DFT results

Rh₂Ga (Pnma, orthorhombic) by r2SCAN meta-GGA → electron occupation of the 4d subshell per rhodium atom 8.3, rhodium 4d band centre (filled states only, Fermi level at zero) -2.55 eV, electron occupation of the 4s subshell per gallium atom 1.1, gallium 4s band centre (filled states only, Fermi level at zero) -7.33 eV, electron occupation of the 4p subshell per gallium atom 2.1, gallium 4p band centre (filled states only, Fermi level at zero) -3.89 eV
ZnAlAsS (R3m, rhombohedral), Mg_Al, Δμ at the growth limit of lowest defect ΔHf by r2SCAN with HSE06 band edges → defect formation energy with EF halfway between the VBM and CBM 1.09 eV